DFT-HSE06 run on C₃₂H₂₈N₆NiO₄ [P-1] finished: theoretical energy gap = 3.99 eV